DFT results

Li4(BH4)(NH2)3 (I213) was studied in r2SCAN meta-GGA, where its r2SCAN band gap before spin-orbit correction equals 4.25 eV.

Li2NiO2 (P-3m1) was studied in SCAN, where its net magnetic moment μ equals 0.40 μB per atom.

MgTiN2 (Pnma) was studied in r2SCAN meta-GGA, where its N a-axis RMS displacement at 298 K equals 0.069 angstrom, its RMS atomic displacement (N, b axis, 298 K) equals 0.063 angstrom and its rms thermal displacement of N atoms parallel to c at 298 K equals 0.068 angstrom.

rhodium vanadate (RhVO4) (I41md) was studied in r2SCAN meta-GGA, where its excess energy of the non-polar reference phase over the polar crystal equals 380 meV atom⁻¹.

Au on AlGaN2 (0001) was studied in r2SCAN with HSE06 band edges (remark: this method failed its lab check), where its E_c − E_F at the interface equals 1.55 eV and its E_F − E_v at the interface equals 2.63 eV.

Sr2CaRh4Sn3 (P-4m2) was studied in r2SCAN meta-GGA, where its wavelength of the dip in R(λ) equals 410 nm and its reflectance at the dip equals 42 %.

Within r2SCAN meta-GGA, Ba3CaB24 (P4/mmm) is found to have a mean Bader effective charge Q_B of Ba of 1.43 e, a mean Bader effective charge Q_B of Ca of 1.59 e and a mean Bader effective charge Q_B of B of -0.25 e.

A S atom occupying a Cl lattice site (S_Cl) in Pb2NbO2(SeO3)2Cl (P21) was studied in r2SCAN with HSE06 band edges (remark: further charges may be stable), where its (0/3+) thermodynamic transition level above the valence band edge equals 1.46 eV, its (0/3+) thermodynamic transition level below the conduction band edge equals 2.13 eV, its (-/0) thermodynamic transition level above the valence band edge equals 1.51 eV and its (-/0) thermodynamic transition level below the conduction band edge equals 2.09 eV.